{"compound": "Al2GaN4Sc", "space_group": "Pmm2", "method": "DFT-PBEsol", "modulus of rigidity (Hill average) [GPa]": 78.57, "VRH Young's modulus [GPa]": 205.8, "Hill-averaged Poisson ratio": 0.310, "v_L (polycrystal) [km/s]": 8.414, "transverse elastic wave velocity in the polycrystal [km/s]": 4.417}
{"compound": "NiSnZr4", "space_group": "P4/mcc", "method": "DFT-r2SCAN", "formation energy from the elements [eV/atom]": -0.35}
{"compound": "CaGaLaSn", "space_group": "Amm2", "method": "DFT-r2SCAN", "bulk modulus B [GPa]": 51}
{"compound": "Cs2(AsF6)F2", "space_group": "C2/m", "method": "DFT-HSE06", "max abs(m) in F atomic spheres [Bohr magnetons]": 0.48}
{"compound": "As2CePd2", "space_group": "I4/mmm", "method": "DFT-r2SCAN", "Ce 5d PDOS at E_F (states/eV/Ce atom)": 0.31, "Ce 4f PDOS at E_F (states/eV/Ce atom)": 0.35, "Pd 4d PDOS at E_F (states/eV/Pd atom)": 0.17, "As 4s PDOS at E_F (states/eV/As atom)": 0.031, "As 4p PDOS at E_F (states/eV/As atom)": 0.20}
{"compound": "C41H35FeNP2", "space_group": "P1", "method": "r2SCAN+rVV10 shifted to the HSE06 gap", "energy at which direct absorption first reaches 1 per micrometre [eV]": 3.41, "theoretical absorption onset energy minus bandgap [eV]": 0.03, "energy at which direct absorption first reaches 10 per micrometre [eV]": 3.43, "α_dir(589 nm) [per μm]": 0.00, "maximum theoretical PV efficiency for a 0.5-micrometer-thick absorber (direct absorption only) [%]": 1.6}
{"compound": "O4SrTb2", "space_group": "Pnma", "system": "for T = 300 K", "method": "DFT-r2SCAN", "upper cut-off frequency enclosing 50% of the integrated spectral thermal conductivity κ(ω) [cm^-1]": 58, "upper cut-off frequency enclosing 90% of the integrated spectral thermal conductivity κ(ω) [cm^-1]": 145}
{"compound": "CoCr3Na3O8", "space_group": "R-3m", "method": "r2SCAN+U shifted to the HSE06 gap", "long-wavelength refractive index": 2.17, "electronic part of the relative permittivity (ε_el)": 4.69, "refractive index at a wavelength of 589 nm": 2.44, "zero-frequency electronic birefringence Δn(0)": 0.358, "birefringence at 589 nm": 0.557, "energy at which direct absorption first reaches 1 per micrometre [eV]": 2.17}